Simulation summary

r2SCAN+U gives VNiCaO$_5$ in #2 a total spin moment of 0.00 μB/formula unit.
DFT (r2SCAN) gives L21 TiCo$_2$Si a total spin moment of 2.0 μB/formula unit.
r2SCAN+U gives NiBe$_2$Yb$_2$Si$_2$O$_{10}$ in #14 (remark: the magnetic order is undecided) a total spin moment of 0.00 μB/formula unit.
r2SCAN+rVV10 gives TlBH$_4$ in #129 a total spin moment of 0.00 μB/formula unit.
DFT (r2SCAN) predicts that GeVTe$_6$ in #12 has a total spin moment of 0.00 μB/formula unit.
r2SCAN+rVV10 gives TiCu$_2$SeO$_6$ in #182 a total spin moment of 0.00 μB/formula unit.
DFT (r2SCAN) predicts that AlPtTi in #62 has a total spin moment of 0.00 μB/formula unit.
DFT (r2SCAN) gives TaThN$_3$ in #62 a total spin moment of 0.00 μB/formula unit.